DFT results

According to DFT-r2SCAN, LiPt (space group P-6m2, hexagonal) has a ρ_el-ph (T = 300 K, lowest-resistivity direction) of 3.25 μΩ cm, an electrical resistivity anisotropy ratio (max/min) of 3.60, a ρ_ph(77 K) from Ziman's formula with r2SCAN of 0.72 μΩ cm, a r2SCAN relative temperature coefficient of the electron-phonon resistivity, d(ln ρ)/dT, at room temperature of 0.362 % per K, a Drude relaxation time at room temperature (r2SCAN) of 23.0 fs and a Drude plasma frequency calculated with r2SCAN of 7.05 eV. According to DFT-PBEsol, ThSbSe (space group P4/nmm, tetragonal) has a ρ_el-ph (T = 300 K, lowest-resistivity direction) of 9.99 μΩ cm, an electrical resistivity anisotropy ratio (max/min) of 15.63, a resistivity due to phonon scattering at 77 K, calculated with Ziman's formula of 2.80 μΩ cm, a phonon-limited temperature coefficient of resistivity α (300 K) of 0.35 % per K, a Drude relaxation time at room temperature of 16.0 fs and a PBEsol plasma energy of 4.59 eV. According to DFT-PBEsol, LaRu2P2 (space group I4/mmm) has a ρ_el-ph (T = 300 K, lowest-resistivity direction) of 18.58 μΩ cm, an electrical resistivity anisotropy ratio (max/min) of 3.67 and a 300 K nanowire resistivity for a square cross section 8 nm on a side of 23.5 μΩ cm. According to DFT-PBEsol, Li3PdH3 (space group P4/mmm) has a ρ_el-ph (T = 300 K, lowest-resistivity direction) of 11.83 μΩ cm, an electrical resistivity anisotropy ratio (max/min) of 36.83, a resistivity due to phonon scattering at 77 K, calculated with Ziman's formula of 1.32 μΩ cm, a phonon-limited temperature coefficient of resistivity α (300 K) of 0.558 % per K, a Drude relaxation time at room temperature of 43.7 fs and a PBEsol plasma energy of 2.53 eV. According to DFT-r2SCAN, Ti2PdN (space group P63/mmc, hexagonal) has a ρ_el-ph (T = 300 K, lowest-resistivity direction) of 31.26 μΩ cm. According to DFT-PBEsol, RbRhP (space group P4/nmm) has a ρ_el-ph (T = 300 K, lowest-resistivity direction) of 20.19 μΩ cm, an electrical resistivity anisotropy ratio (max/min) of 7.44, a resistivity due to phonon scattering at 77 K, calculated with Ziman's formula of 3.91 μΩ cm, a phonon-limited temperature coefficient of resistivity α (300 K) of 0.381 % per K, a Drude relaxation time at room temperature of 18.6 fs and a PBEsol plasma energy of 3.05 eV. At the DFT-r2SCAN level, K2AuH2 (space group I4/mmm) shows a ρ_el-ph (T = 300 K, lowest-resistivity direction) of 42.40 μΩ cm. At the DFT-PBEsol level, Li2PdAl (space group F-43m, cubic) shows a ρ_el-ph (T = 300 K, lowest-resistivity direction) of 7.40 μΩ cm, an electrical resistivity anisotropy ratio (max/min) of 1.00, a resistivity due to phonon scattering at 77 K, calculated with Ziman's formula of 1.01 μΩ cm, a phonon-limited temperature coefficient of resistivity α (300 K) of 0.39 % per K, a Drude relaxation time at room temperature of 11.9 fs and a PBEsol plasma energy of 7.45 eV.